Computed values

| compound | space group | system | theory | surface ionization energy [eV] |
|---|---|---|---|---|
| tetragonal YNbO4 | - | (101)-oriented surface, YO termination above O, O, Nb, O, O, Nb, O, O, YO and O, from the bulk band edges | DFT (r2SCAN) | 5.81 |
| NaYMgWO6 | P21 | (001)-oriented surface | DFT (r2SCAN) | 5.39 |
| LaAgTeS | R-3m | (10-14)-oriented surface, AgS termination above LaTe, from the bulk band edges | hybrid DFT (HSE06) | 5.30 |
| BaCdOS | P63mc | (11-20)-oriented surface, film thickness 4.2 Å | HISS | 5.55 |
| CsPb(CO3)F | P-6m2 | (0001)-oriented surface, PbCO3 termination above CsF, from the bulk band edges | hybrid DFT (HSE06) | 6.66 |
| Sr2Cr3O8 | P-1 | (011)-oriented surface, O termination above O and SrCr, from the bulk band edges | hybrid DFT (HSE06) | 5.67 |
| CsUVO6 | P21/c | (100) surface, ending in Cs over O, from the bulk band edges | hybrid DFT (HSE06) | 5.57 |
| CaCu2GeS4 | I-42m | (100)-oriented surface, film thickness 11.6 Å | DFT-PBEsol | 4.98 |
| SrLaCuSe3 | Cmcm | (130)-oriented surface, Cu termination above SrSe, from the bulk band edges | r²SCAN+rVV10 | 4.32 |
| RbAu | Pm-3m | (100)-oriented surface, half a plane of Au termination above Rb, from the bulk band edges | DFT (r2SCAN) | 4.81 |
| InAlO3 | R3c | (11-20)-oriented surface, film thickness 5.1 Å | DFT (r2SCAN) | 6.62 |
| Cu2Ga2SeS3 | C2 | (11-1) surface, ending in CuGaSeS over GaS2, from the bulk band edges | hybrid DFT (HSE06) | 5.93 |
| NiPdF6 | R-3 | (01-12)-oriented surface, half a plane of F termination above 2 F and NiPd, from the bulk band edges | hybrid DFT (HSE06) | 10.36 |
| SrSiO3 | P-1 | (011) surface, ending in O over Sr, from the bulk band edges | hybrid DFT (HSE06) | 7.28 |
| ZrGeO4 | I41/amd | (110) surface, 4.7 Å film | DFT-PBEsol | 7.73 |
| BePdF6 | P21/c | (10-1) surface | DFT (r2SCAN) | 9.29 |